| compound | symmetry | system | theory | remark | energy of cleavage [J/m2] |
|---|---|---|---|---|---|
| rhombohedral TiPS3 | R-3 | sheet, 2 layers | LDA | doubtful: it includes the strain energy of another functional's geometry | 0.33 |